crystal & space group & system & theory & remark & result \\
\hline
MoN contact to InGaAs$_{2}$ (001) & - & - & r²SCAN with HSE06 band edges & this method failed a lab check: a barrier's change between two contacts on one III–V crystal; this method failed a lab check: a barrier's change between two nitrides or other such compounds on Si or Ge & E$_{c}$ − E$_{F}$ at the interface 0.0167 eV; E$_{F}$ − E$_{v}$ at the interface 0.502 eV \\
In$_{2}$Au$_{4}$Si & P2$_{1}$/m, #11 & - & r²SCAN & - & interband part of Im ε(ω) at a photon energy of 3 eV 9.3; interband part of Im ε(ω) at a photon energy of 5 eV 4.7 \\
Cu$_{3}$NiPt$_{2}$Pd$_{2}$ & P4/mmm, #123 & 2 + 2 superlattice & SevenNet-0 (machine-learned potential) & - & E$_{f}$ -0.1 eV atom⁻¹ \\
ZnSiAsP & I2$_{1}$2$_{1}$2$_{1}$, #24 & - & full matrix elements in PBEsol, on HSE06's bands & - & electron mobility calculated with full electron–phonon matrix elements 350 cm²/Vs \\
cesium hexabromouranate(V) & R-3m, #166 & - & r²SCAN+U & - & conduction-band effective mass 5.00 m_0 \\
gamma-caesium tetrafluoroaluminate & - & - & r²SCAN & - & E above hull 6 meV atom⁻¹; E$_{coh}$ per atom 4.95 eV atom⁻¹; calculated density 3.73 g/cm^3 \\
Zn$_{2}$AuSc$_{3}$ & P-3m1, #164 & - & r²SCAN & - & plasma energy ħω_p 4.23 eV; v$_{F}$,rms 4.50 ×10⁵ m/s; ρλ 13.1 ×10⁻¹⁶ Ω m²; smallest principal plasma frequency 3.75 eV; maximum plasma frequency 4.46 eV; ρ$_{0λ}$ along the best axis 11.9 ×10⁻¹⁶ Ω m² \\
MoAl$_{2}$Te$_{4}$ & P-1, #2 & - & r²SCAN+rVV10 & - & net spin moment 0.0 Bohr magnetons per atom \\
CoTi$_{4}$Se$_{8}$ & C2/m, #12 & - & HSE06 & doubtful: it includes the strain energy of another functional's geometry & E$_{f}$ -1.2 eV atom⁻¹ \\
Ti$_{2}$CaO$_{5}$ & C2, #5 & - & r²SCAN & - & lattice parameter a 16.88 Å; cell parameter along the b axis 3.794 Å; unit cell dimension c 9.048 Å; calculated density 3.779 g/cm^3; average distance from each atom to its closest neighbor 1.909 Å; conventional unit cell angle β 100.9 degrees \\
Ir$_{3}$CrY$_{2}$ & R-3m, #166 & - & r²SCAN & - & highest spin moment in any atom-centred sphere 2.45 Bohr magnetons \\
Y$_{2}$H$_{2}$SeS$_{3}$ & Pm, #6 & - & HSE06+D3 & - & ⟨d$_{NN}$⟩ for Se 2.753 Å; ⟨d$_{NN}$⟩ for S 1.815 Å \\
YAsO & Imm2, #44 & - & r²SCAN & - & EFG tensor eigenvalue V$_{zz}$ for Y 4.78 ×10²¹ V/m²; quadrupole asymmetry parameter for yttrium 0.09; EFG tensor eigenvalue V$_{zz}$ for O 0.62 ×10²¹ V/m²; quadrupole asymmetry parameter for oxygen 0.11; magnitude of the O quadrupole coupling constant 0.384 MHz; O NQR frequency ν$_{NQR}$ (highest line) 0.115 MHz \\
AgNiLu$_{2}$ & P4/mmm, #123 & - & r²SCAN & - & shear elastic modulus 36 GPa; modulus of elasticity in tension 95 GPa \\
HoMn6Sn6 & P6/mmm & - & r²SCAN+DMFT at 600 K with a fixed double counting & - & resistivity change with the assumed scattering rate scaled by 0.1 1 %; DMFT power factor in the paramagnetic state at 600 K 0.0 μW/(cm K²); paramagnetic DMFT electronic thermal conductivity at 600 K 6.5 W/m·K \\
BiIn$_{3}$Pd$_{4}$Ba$_{2}$ & P-4m2, #115 & - & r²SCAN & - & lightness in the CIE L*a*b* color space 84; CIELAB a* -1; CIELAB b* (+ yellow, − blue) 23; metric chroma C*$_{ab}$ 23 \\
V$_{2}$ZnCuO$_{6}$ & P-1, #2 & - & r²SCAN+U & the magnetic order is undecided & maximum local magnetic moment 0.76 Bohr magnetons; saturation magnetisation μ_0M_s 0.10 T; energy of the lowest non-ferromagnetic order relative to the ferromagnetic state 1 meV per magnetic atom \\
ZnCu$_{5}$Zr$_{6}$ & Immm, #71 & - & r²SCAN & - & EFG tensor eigenvalue V$_{zz}$ for Zn 0.36 ×10²¹ V/m²; quadrupole asymmetry parameter for zinc 0.53; magnitude of the Zn quadrupole coupling constant 1.08 MHz; Zn NQR frequency ν$_{NQR}$ (highest line) 0.308 MHz \\
Al$_{7}$Ag$_{4}$ & Cm, #8 & - & r²SCAN & - & interband part of Im ε(ω) at a photon energy of 3 eV 11; interband part of Im ε(ω) at a photon energy of 5 eV 2.4 \\
M2-phase vanadium(IV) oxide & - & V 2p core electrons, reference: vanadium, in space group 229 & r²SCAN & - & binding energy relative to the Fermi level 513.07 eV; XPS binding energy shift 0.97 eV; ΔBE (initial-state contribution) 1.78 eV; core-hole screening contribution to the binding energy shift -0.82 eV \\
Sc$_{5}$Y & Cm, #8 & - & r²SCAN & - & plasma energy ħω_p 2.69 eV; v$_{F}$,rms 2.94 ×10⁵ m/s; ρλ 21.0 ×10⁻¹⁶ Ω m²; smallest principal plasma frequency 2.41 eV; maximum plasma frequency 3.04 eV; ρ$_{0λ}$ along the best axis 16.5 ×10⁻¹⁶ Ω m² \\
LuCsTe$_{2}$ & P6$_{3}$/mmc, #194 & - & r²SCAN & - & C$_{13}$ 17.99 GPa; C$_{33}$ 58.56 GPa; C$_{44}$ 19.23 GPa; Poisson's ratio from the Hill-averaged bulk and shear moduli 0.248; polycrystalline longitudinal elastic wave velocity v$_{l}$ 2.987 km s⁻¹; v$_{t}$ (polycrystal) 1.729 km s⁻¹ \\
Al$_{6}$Cu & I4/mmm, #139 & Ag$_{Cu}$ center, 1 in 5 & PBEsol & - & density of states N(E) averaged over approximately E$_{F}$ ± 0.4 eV 0.345 states/eV per atom \\
PtCuSbSe$_{3}$ & P2$_{1}$2$_{1}$2$_{1}$, #19 & - & r²SCAN & - & shear elastic modulus 22.5 GPa; modulus of elasticity in tension 58.9 GPa; negative ratio of transverse to axial strain 0.31; calculated density 7.64 g/cm^3; K 50.1 GPa; universal elastic anisotropy (A$_{U}$) 0.76 \\